Computed values

Calculations on CaSn(H2PO2)6 (space group R-3) with r²SCAN+rVV10 yield a vib. free energy (50 K) of 149 meV/atom, a vib. free energy (100 K) of 148 meV/atom, a vib. free energy (200 K) of 139 meV/atom, a vib. free energy (298 K) of 125 meV/atom, a vib. free energy (600 K) of 59 meV/atom and a vib. free energy (1000 K) of -73 meV/atom.
With r²SCAN+rVV10, we obtain for C12H6MnN2O4 (space group #15) a vib. free energy (50 K) of 181 meV/atom, a vib. free energy (100 K) of 180 meV/atom, a vib. free energy (200 K) of 174 meV/atom, a vib. free energy (298 K) of 165 meV/atom, a vib. free energy (600 K) of 116 meV/atom and a vib. free energy (1000 K) of 11 meV/atom.
Calculations on CaCo2Si2 (space group #139) with DFT-r2SCAN yield a vib. free energy (50 K) of 50 meV/atom, a vib. free energy (100 K) of 48 meV/atom, a vib. free energy (200 K) of 39 meV/atom, a vib. free energy (298 K) of 20 meV/atom, a vib. free energy (600 K) of -78 meV/atom and a vib. free energy (1000 K) of -265 meV/atom.
With r²SCAN+rVV10, we obtain for CaPSbSrZn (space group #36) a vib. free energy (50 K) of 27 meV/atom, a vib. free energy (100 K) of 22 meV/atom, a vib. free energy (200 K) of 0.0 meV/atom, a vib. free energy (298 K) of -34 meV/atom, a vib. free energy (600 K) of -179 meV/atom and a vib. free energy (1000 K) of -431 meV/atom.
With DFT-r2SCAN, we obtain for AgAsS (space group Pnma) a vib. free energy (50 K) of 28 meV/atom, a vib. free energy (100 K) of 22 meV/atom, a vib. free energy (200 K) of -3 meV/atom, a vib. free energy (298 K) of -39 meV/atom, a vib. free energy (600 K) of -191 meV/atom and a vib. free energy (1000 K) of -452 meV/atom.
Calculations on Eu3(BO3)2 (space group C2/c) with DFT-r2SCAN yield a vib. free energy (50 K) of 80 meV/atom, a vib. free energy (100 K) of 78 meV/atom, a vib. free energy (200 K) of 66 meV/atom, a vib. free energy (298 K) of 47 meV/atom, a vib. free energy (600 K) of -46 meV/atom and a vib. free energy (1000 K) of -220 meV/atom.
With DFT-r2SCAN, we obtain for CdPt3 (space group #65) a vib. free energy (50 K) of 21 meV/atom, a vib. free energy (100 K) of 15 meV/atom, a vib. free energy (200 K) of -10 meV/atom, a vib. free energy (298 K) of -48 meV/atom, a vib. free energy (600 K) of -206 meV/atom and a vib. free energy (1000 K) of -477 meV/atom.
Calculations on Ho2Zn(SO4)2(TeO3)2 (space group P-1) with DFT-r2SCAN yield a vib. free energy (50 K) of 79 meV/atom, a vib. free energy (100 K) of 77 meV/atom, a vib. free energy (200 K) of 66 meV/atom, a vib. free energy (298 K) of 49 meV/atom, a vib. free energy (600 K) of -39 meV/atom and a vib. free energy (1000 K) of -207 meV/atom.
With r²SCAN+rVV10, we obtain for BiKMg (space group #129) a vib. free energy (50 K) of 22 meV/atom, a vib. free energy (100 K) of 15 meV/atom, a vib. free energy (200 K) of -11 meV/atom, a vib. free energy (298 K) of -50 meV/atom, a vib. free energy (600 K) of -210 meV/atom and a vib. free energy (1000 K) of -484 meV/atom.
Calculations on MoSi2-type Al2Fe with DFT-r2SCAN yield a vib. free energy (50 K) of 54 meV/atom, a vib. free energy (100 K) of 53 meV/atom, a vib. free energy (200 K) of 45 meV/atom, a vib. free energy (298 K) of 29 meV/atom, a vib. free energy (600 K) of -61 meV/atom and a vib. free energy (1000 K) of -237 meV/atom.
Calculations on Ba2O3Pb (space group #2) with DFT-r2SCAN yield a vib. free energy (50 K) of 36 meV/atom, a vib. free energy (100 K) of 31 meV/atom, a vib. free energy (200 K) of 11 meV/atom, a vib. free energy (298 K) of -20 meV/atom, a vib. free energy (600 K) of -155 meV/atom and a vib. free energy (1000 K) of -392 meV/atom.
Calculations on Al6B4Cu2O17 (space group #8) with DFT-r2SCAN yield a vib. free energy (50 K) of 103 meV/atom, a vib. free energy (100 K) of 102 meV/atom, a vib. free energy (200 K) of 97 meV/atom, a vib. free energy (298 K) of 87 meV/atom, a vib. free energy (600 K) of 27 meV/atom and a vib. free energy (1000 K) of -103 meV/atom.
Calculations on BaTiTeO6 (space group P312) with DFT-r2SCAN yield a vib. free energy (50 K) of 69 meV/atom, a vib. free energy (100 K) of 67 meV/atom, a vib. free energy (200 K) of 56 meV/atom, a vib. free energy (298 K) of 39 meV/atom, a vib. free energy (600 K) of -50 meV/atom and a vib. free energy (1000 K) of -222 meV/atom.
Calculations on AgF2O2Ta (space group #11) with DFT-r2SCAN yield a vib. free energy (50 K) of 53 meV/atom, a vib. free energy (100 K) of 49 meV/atom, a vib. free energy (200 K) of 33 meV/atom, a vib. free energy (298 K) of 8 meV/atom, a vib. free energy (600 K) of -106 meV/atom and a vib. free energy (1000 K) of -314 meV/atom.
With r²SCAN+U, we obtain for Y2MgMnO6 (space group P21/c) a vib. free energy (50 K) of 69 meV/atom, a vib. free energy (100 K) of 68 meV/atom, a vib. free energy (200 K) of 61 meV/atom, a vib. free energy (298 K) of 48 meV/atom, a vib. free energy (600 K) of -31 meV/atom and a vib. free energy (1000 K) of -190 meV/atom.
Calculations on Ga2O9Se3 (space group #176) with DFT-r2SCAN yield a vib. free energy (50 K) of 71 meV/atom, a vib. free energy (100 K) of 69 meV/atom, a vib. free energy (200 K) of 60 meV/atom, a vib. free energy (298 K) of 44 meV/atom, a vib. free energy (600 K) of -41 meV/atom and a vib. free energy (1000 K) of -208 meV/atom.
With DFT-r2SCAN, we obtain for Ag2CdO4 (space group #141) a vib. free energy (50 K) of 57 meV/atom, a vib. free energy (100 K) of 54 meV/atom, a vib. free energy (200 K) of 41 meV/atom, a vib. free energy (298 K) of 20 meV/atom, a vib. free energy (600 K) of -82 meV/atom and a vib. free energy (1000 K) of -275 meV/atom.
Calculations on La2O12Se3 (space group #167) with DFT-r2SCAN yield a vib. free energy (50 K) of 67 meV/atom, a vib. free energy (100 K) of 63 meV/atom, a vib. free energy (200 K) of 47 meV/atom, a vib. free energy (298 K) of 23 meV/atom, a vib. free energy (600 K) of -86 meV/atom and a vib. free energy (1000 K) of -283 meV/atom.
Calculations on SrWF5 (space group C2/c) with r²SCAN+U yield a vib. free energy (50 K) of 43 meV/atom, a vib. free energy (100 K) of 39 meV/atom, a vib. free energy (200 K) of 22 meV/atom, a vib. free energy (298 K) of -5 meV/atom, a vib. free energy (600 K) of -128 meV/atom and a vib. free energy (1000 K) of -348 meV/atom.
With DFT-r2SCAN, we obtain for LuCuO2 (space group P63/mmc) a vib. free energy (50 K) of 55 meV/atom, a vib. free energy (100 K) of 51 meV/atom, a vib. free energy (200 K) of 37 meV/atom, a vib. free energy (298 K) of 14 meV/atom, a vib. free energy (600 K) of -94 meV/atom and a vib. free energy (1000 K) of -293 meV/atom.
With DFT-r2SCAN, we obtain for BaZn (space group Pm-3m) a vib. free energy (50 K) of 10 meV/atom, a vib. free energy (100 K) of 0.0 meV/atom, a vib. free energy (200 K) of -38 meV/atom, a vib. free energy (298 K) of -88 meV/atom, a vib. free energy (600 K) of -286 meV/atom and a vib. free energy (1000 K) of -609 meV/atom.
With DFT-r2SCAN, we obtain for Br2Cu2O5Te2 (space group #81) a vib. free energy (50 K) of 51 meV/atom, a vib. free energy (100 K) of 47 meV/atom, a vib. free energy (200 K) of 30 meV/atom, a vib. free energy (298 K) of 5 meV/atom, a vib. free energy (600 K) of -112 meV/atom and a vib. free energy (1000 K) of -323 meV/atom.
With DFT-r2SCAN, we obtain for K3O7ScSi2 (space group #194) a vib. free energy (50 K) of 73 meV/atom, a vib. free energy (100 K) of 71 meV/atom, a vib. free energy (200 K) of 61 meV/atom, a vib. free energy (298 K) of 44 meV/atom, a vib. free energy (600 K) of -45 meV/atom and a vib. free energy (1000 K) of -216 meV/atom.
Calculations on Cr3Mn3O8 (space group #12) with r²SCAN+U yield a vib. free energy (50 K) of 71 meV/atom, a vib. free energy (100 K) of 70 meV/atom, a vib. free energy (200 K) of 64 meV/atom, a vib. free energy (298 K) of 50 meV/atom, a vib. free energy (600 K) of -25 meV/atom and a vib. free energy (1000 K) of -181 meV/atom.
Calculations on Ba2MnO4 (space group I4/mmm) with r²SCAN+U yield a vib. free energy (50 K) of 51 meV/atom, a vib. free energy (100 K) of 49 meV/atom, a vib. free energy (200 K) of 37 meV/atom, a vib. free energy (298 K) of 17 meV/atom, a vib. free energy (600 K) of -86 meV/atom and a vib. free energy (1000 K) of -278 meV/atom.
With r²SCAN+U, we obtain for CuNi2O6Te (space group #1) a vib. free energy (50 K) of 67 meV/atom, a vib. free energy (100 K) of 66 meV/atom, a vib. free energy (200 K) of 59 meV/atom, a vib. free energy (298 K) of 44 meV/atom, a vib. free energy (600 K) of -38 meV/atom and a vib. free energy (1000 K) of -202 meV/atom.
Calculations on In5O12Y3 (space group #230) with DFT-r2SCAN yield a vib. free energy (50 K) of 58 meV/atom, a vib. free energy (100 K) of 56 meV/atom, a vib. free energy (200 K) of 45 meV/atom, a vib. free energy (298 K) of 25 meV/atom, a vib. free energy (600 K) of -72 meV/atom and a vib. free energy (1000 K) of -258 meV/atom.
With DFT-r2SCAN, we obtain for Ag2GeO6Te (space group #163) a vib. free energy (50 K) of 64 meV/atom, a vib. free energy (100 K) of 61 meV/atom, a vib. free energy (200 K) of 48 meV/atom, a vib. free energy (298 K) of 28 meV/atom, a vib. free energy (600 K) of -69 meV/atom and a vib. free energy (1000 K) of -253 meV/atom.
With DFT-r2SCAN, we obtain for tau-AlMn a vib. free energy (50 K) of 45 meV/atom, a vib. free energy (100 K) of 43 meV/atom, a vib. free energy (200 K) of 33 meV/atom, a vib. free energy (298 K) of 12 meV/atom, a vib. free energy (600 K) of -91 meV/atom and a vib. free energy (1000 K) of -286 meV/atom.
Calculations on C6CoErN6 (space group #194) with DFT-r2SCAN yield a vib. free energy (50 K) of 110 meV/atom, a vib. free energy (100 K) of 108 meV/atom, a vib. free energy (200 K) of 98 meV/atom, a vib. free energy (298 K) of 81 meV/atom, a vib. free energy (600 K) of -3 meV/atom and a vib. free energy (1000 K) of -164 meV/atom.
With r²SCAN+rVV10, we obtain for BiSbTe2S (space group R3m) a vib. free energy (50 K) of 18 meV/atom, a vib. free energy (100 K) of 10 meV/atom, a vib. free energy (200 K) of -20 meV/atom, a vib. free energy (298 K) of -62 meV/atom, a vib. free energy (600 K) of -235 meV/atom and a vib. free energy (1000 K) of -524 meV/atom.
Calculations on CuInSrTe3 (space group #11) with r²SCAN+rVV10 yield a vib. free energy (50 K) of 17 meV/atom, a vib. free energy (100 K) of 10 meV/atom, a vib. free energy (200 K) of -20 meV/atom, a vib. free energy (298 K) of -62 meV/atom, a vib. free energy (600 K) of -235 meV/atom and a vib. free energy (1000 K) of -524 meV/atom.